Calculated properties

crystal & symmetry & method & energy above hull [meV/atom] & cohesive energy [eV/atom] & states at Fermi level [per eV per atom] & unenhanced Sommerfeld coefficient [mJ/(mol K²)] & density [g/cm³] & formation energy with spin-orbit coupling [eV/atom] \\
\hline
orthorhombic Mg$_4$AuSn$_2$ & Cmmm & r2SCAN meta-GGA & 142 & 2.61 & 0.36 & 5.88 & 5.59 & -0.221 \\
tetragonal NiPt$_8$ & I4/mmm & r2SCAN meta-GGA & 0.0 & 5.61 & 1.03 & 21.78 & 20.03 & -0.033 \\
monoclinic Sr$_2$Mg$_3$Au$_2$ & C2/m & r2SCAN meta-GGA & 16 & 2.77 & 0.46 & 7.56 & 5.79 & -0.554 \\
tetragonal Sc$_2$SbSe & P4/mmm & r2SCAN meta-GGA & 51 & 4.72 & 0.45 & 4.24 & 5.23 & -1.442 \\